Calculated properties

At the DFT-r2SCAN level, RuBe4Si [F-43m] shows a net magnetic moment of 0.00 μB per formula unit.